Simulation summary

Calculations on ZrS2 (P21/c) with GFN1-xTB (tight binding) yield a conventional cell volume (12 atoms) of 253.1 Å³.